First-principles data

formula; symmetry; functional; absorption of a small sphere in water (400 to 700 nm) [μm²/μm³]; absorption of a small sphere in water (700 to 1350 nm) [μm²/μm³]
La3Sn4Bi; I4/mcm; r2SCAN meta-GGA; 13; 4.9
Sr2Cu4AgGe3 (strontium copper silver germanide); P-4m2, #115; r2SCAN meta-GGA; 27; 6.4
Rh-Hg compound RhHg2; P4/mmm, #123; r2SCAN meta-GGA; 25; 8.3
Pd15CuIn4; P4/mmm; r2SCAN meta-GGA; 18; 5.1
ZnGa4Al; C2/c; r2SCAN meta-GGA; 3.5; 1.1
La3BiPN; P21/m, #11; r²SCAN+rVV10; 11; 2.8
MgIr4Zn2Ge (magnesium iridium zinc germanide); P4/mmm, #123; r2SCAN meta-GGA; 16; 8.9
Pd7Pt5; C2/m; r2SCAN meta-GGA; 13; 1.8
YCo2BP; I4mm, #107; r2SCAN meta-GGA; 17; 7.0
YNi2B2 (yttrium nickel boride); C2/c, #15; r2SCAN meta-GGA; 20; 6.1
LaNiCu2; Cmcm; r2SCAN meta-GGA; 17; 5.9
Ca-Zr-Ti-Ir compound CaZrTiIr2; I-4m2, #119; r2SCAN meta-GGA; 14; 7.2